Computed values

* NaScTiSnO6 (R3): r²SCAN lattice constant a 5.310 Å, lattice constant c 14.12 Å, density 4.776 g/cm³, mean distance to the nearest neighbour 2.000 Å, mean distance from Ti to its 3 nearest neighbours 1.883 Å, mean distance from Sn to its 3 nearest neighbours 2.031 Å
* S2Te2WZr (P3m1): r2SCAN+rVV10 lattice constant a 3.533 Å, lattice constant c 13.27 Å, density 6.879 g/cm³, mean distance to the nearest neighbour 2.602 Å, shortest distance from S to its first shell of neighbours 2.476 Å, longest distance from S to its first shell of neighbours 2.510 Å
* AlSb (F-43m), Pb(Al) center, 1 of 27 replaced: r²SCAN lattice constant a 6.204 Å, mean distance from the doped site to its 4 nearest neighbours 2.928 Å, change in volume per atom 1.299 %
* GeSi7Sn2 (Imm2): r²SCAN lattice constant a 4.006 Å, lattice constant b 4.014 Å, lattice constant c 28.59 Å, density 3.660 g/cm³, mean distance to the nearest neighbour 2.427 Å
* FeIn5La (P4/mmm): r²SCAN (remark: not the ground state) lattice constant a 4.703 Å, lattice constant c 7.724 Å
* MgZr2In (I4/mmm): r²SCAN lattice constant a 4.427 Å, lattice constant c 8.911 Å
* matlockite-type BrFPb: B3LYP (remark: it relaxed far from the starting structure) lattice constant a 4.147 Å, lattice constant c 12.944 Å [lab value: a = 4.188, c = 7.605 Å (tetragonal)]
* Sc4InSe6 (P21/m), Zn substituting for In, 1 in 4: r²SCAN lattice constant a 3.900 Å, lattice constant b 20.44 Å, lattice constant c 6.758 Å, change in volume per atom -0.206 %
* S8V5 (C2/m), Cd(V) center (site 1 of 3), 1 of 10 replaced: GGA-PBEsol lattice constant a 11.13 Å, lattice constant b 6.518 Å, lattice constant c 7.942 Å, mean distance from the doped site to its 6 nearest neighbours 2.573 Å, change in volume per atom 6.244 %
* Ba3ZnN2O (P4/mmm): r²SCAN lattice constant a 4.107 Å, lattice constant c 9.166 Å
* rock-salt INa: PBE+D3 lattice constant a 6.359 Å [lab value: a = 6.5 Å]
* FeGaHfRu (F-43m): r²SCAN lattice constant a 6.142 Å, density 11.62 g/cm³, mean distance to the nearest neighbour 2.659 Å, shortest distance between two atoms 2.659 Å